Simulation summary

Y2SnP (space group R-3m); r²SCAN+rVV10; absorption of a small sphere in water (400 to 700 nm): 21 μm²/μm³; absorption of a small sphere in water (700 to 1350 nm): 6.1 μm²/μm³
Ag7Cu (space group Fm-3m); LDA; formation energy: 0.05 eV per atom
triclinic Ni2Mn3O8 (space group P-1); r²SCAN; largest atomic moment: 2.44 μB; magnetisation: 0.47 T; lead of parallel spins over the best other order: -89 meV per magnetic atom
ZrO2(100) (P42/nmc)/CdCN2(01-12) (R-3m) interface; r²SCAN+rVV10 with HSE06 band edges; valence offset (film less substrate): -1.57 eV; conduction offset (film less substrate): 0.528 eV
monoclinic CsCrP2O7 (space group P21/c); r²SCAN+U; field gradient Vzz (Cs): -10.0 ×10²¹ V/m²; field gradient's asymmetry (Cs): 0.91; quadrupole coupling size (Cs): 0.831 MHz; highest NQR line (Cs): 0.162 MHz; field gradient Vzz (Cr): -0.68 ×10²¹ V/m²; field gradient's asymmetry (Cr): 0.28
tetragonal Cs3ZnH5 (space group I4/mcm), point defect Gd_{Zn}; r²SCAN with HSE06 band edges (remark: 4f levels left out); transition level above valence band (+1/0): 2.02 eV; transition level below conduction band (+1/0): 1.69 eV; transition level above valence band (0/-1): 3.21 eV; transition level below conduction band (0/-1): 0.50 eV
Ti3Cr3GaGe2 (space group P-62m), double counting: fixed, bands: pbesol, kelvin: 600; PBEsol+DMFT at 600 K with a fixed double counting, paramagnetic; paramagnet's gap by DMFT: 0.0 eV; mass enhancement by DMFT: 2.76; electronic heat capacity coefficient γ by DMFT, per formula unit: 116.6 mJ/(mol K²); lasting local moment by DMFT: 1.73 μB; instantaneous local moment by DMFT: 2.65 μB
hexagonal Tb(OH)3; r²SCAN (remark: 4f levels left out); energy above hull: 0.0 meV/atom; density: 5.74 g/cm³ [lab value: density 5660 kg/m³ (hexagonal)]